First-principles data

Formula & Symmetry & Theory & Unit cell volume (9 atoms) [Å³] \\
\hline
sodium molybdenum chloride (Na$_{2}$MoCl$_{6}$) & P$\bar{3}$1m & r2SCAN meta-GGA & 218.2 \\